Calculated properties

Formula & Space group & Method & m$_h$* (∥ c) [mₑ] & Effective mass of holes in the b direction [mₑ] \\
\hline
HgB$_4$O$_7$ & Pmn2$_1$ & DFT-r2SCAN & 1.8 & 4.3 \\